First-principles data

r2SCAN+rVV10 gives CdZn3Se4 (I-42m) a volume of the unit cell of 380.8 Å³, a number of formula units Z of 2 and a volume per atom of 23.80 Å³.

r2SCAN predicts that CaAl (Cmcm) has a unit cell volume (Z = 4) of 219.8 Å³ and a volume per atom of 27.47 Å³.

PET-OMAD-S (machine-learned potential) predicts that TaNbSb2 (Imm2, No. 44) has a volume of the conventional unit cell (8 atoms) of 165.8 Å³.

PBE predicts that ScSCl (P63mc) has a volume of the unit cell of 163.4 Å³ and a number of formula units Z of 2.

PBEsol gives CuLa2N2 (I4/mmm, No. 139) a unit-cell volume (Z = 2) of 168.7 Å³.

r2SCAN+D3(BJ) gives Sn3Pt2Te10 (P-3m1) a unit-cell volume of 434.6 Å³, a number of formula units Z of 1 and a volume per atom of 28.98 Å³.

r2SCAN gives Li21Nb3Rh2Te4 (P4/nmm, No. 129) a unit cell volume (60 atoms) of 1237 Å³.

PBE gives BaZnF4 (R-3m) a unit cell volume (hexagonal axes, 18 atoms) of 283.2 Å³.

PET-OMat-S (machine-learned potential) gives CaF2-type nickel disilicide a unit cell volume (Z = 4) of 160.1 Å³.

PBEsol predicts that HgCl2 (Pnma) (remark: it relaxed far from the starting structure) has a conventional cell volume of 337.6 Å³ and a number of atoms in the cell of 12.

r2SCAN gives CuHg2GaTe4 (I-42m, No. 121) a unit-cell volume of 499.2 Å³ and a number of formula units Z of 2.

PBEsol predicts that MgTiCuIn (P4mm, No. 99) has a conventional cell volume of 68.89 Å³, a number of atoms in the cell of 4 and a volume per atom of 17.22 Å³.